At the DFT-r2SCAN level, orthorhombic ordered CdSe0.75S0.25 (space group Pmm2, no. 25) shows a r2SCAN high-frequency relative permittivity of 6.26.
At the DFT-r2SCAN level, Ga4AsP3 (space group Amm2) shows a r2SCAN high-frequency relative permittivity of 9.75.